DFT results

We ran r2SCAN on orthorhombic ScFeOs (space group Imma) and found that its N(E_F) is 0.46 per eV per atom. When chlorine incorporated on the sulfur sublattice in I-Cu2WS4 is calculated with r2SCAN+rVV10 with HSE06 band edges, the PL band width W(300 K) for hole capture by the 0 state is 0.26 eV. We ran r2SCAN+rVV10 on rhombohedral BiAuS2 (space group R-3m) and found that its modulus of elasticity in shear is 7.0 GPa, its Young's modulus E is 20.3 GPa, its lateral contraction ratio ν is 0.44, its mass density is 6.97 g/cm3, its bulk modulus B is 43.8 GPa and its elastic anisotropy index Aᵁ is 21. We ran r2SCAN+U on monoclinic K4NpO2(SO4)2Cl (space group P2/c) and found that its principal component of the electric field gradient at the sulfur site is 2.38 ×10²¹ V/m², its (V_xx − V_yy)/V_zz at the S site is 0.74, its magnitude of the S quadrupole coupling constant is 3.99 MHz, its highest S NQR frequency is 2.17 MHz, its principal component of the electric field gradient at the chlorine site is -0.66 ×10²¹ V/m² and its (V_xx − V_yy)/V_zz at the Cl site is 0.68.